Cu2HgSiTe3S (Cm) (at a temperature of 300 K) was studied in r2SCAN+rVV10, where its cubic force at classical thermal amplitudes (% of harmonic) equals 23, its percentage contribution of four-phonon processes to the scattering of heat-carrying phonons equals 28 and its coherences' conductivity κC as a percentage of total lattice thermal conductivity equals 6.
Within r2SCAN, CdAl4As4Se (R3m) (at a temperature of 300 K) is found to have a cubic force at classical thermal amplitudes (% of harmonic) of 17, a percentage contribution of four-phonon processes to the scattering of heat-carrying phonons of 16 and a coherences' conductivity κC as a percentage of total lattice thermal conductivity of 1.
Within r2SCAN+rVV10, BiSb3Te6 (R3m) (at 300 K) is found to have a cubic force at classical thermal amplitudes (% of harmonic) of 21, a percentage contribution of four-phonon processes to the scattering of heat-carrying phonons of 9 and a coherences' conductivity κC as a percentage of total lattice thermal conductivity of 16.
Within r2SCAN, the yttrium indium oxide Y3InO6 (Cmc2_1) (at a temperature of 600 K) is found to have a cubic force at classical thermal amplitudes (% of harmonic) of 23, a percentage contribution of four-phonon processes to the scattering of heat-carrying phonons of 16 and a coherences' conductivity κC as a percentage of total lattice thermal conductivity of 34.